Computed values

With r²SCAN, intrinsic part, bands filled at 300 K, we obtain for Ta4N5 (I4/m, #87) a spin Hall conductivity in r2SCAN with the spin along its own flow of 43 ħ/e S/cm and a spin Hall conductivity in r2SCAN of -45 ħ/e S/cm.